Simulation summary

We ran r²SCAN on Al8Fe2La in Pbam, orthorhombic and found that its modulus of rigidity is 76 GPa and its Young modulus is 181 GPa.